{"compound": "YCu3Co4O12", "space_group": "#204", "method": "r2SCAN+U", "max. NQR freq. (O) [MHz]": 2.48}